Computed values

Task: estimate the r²SCAN result for EuPd2Ge (Pnma).
Answer: largest spin moment within a sphere 6.71 μB, mean spin splitting in the top 1 eV of filled states 0.010 eV, mean spin splitting in the bottom 1 eV of empty states 0.037 eV and best other order less best altermagnet 0.0 meV per magnetic atom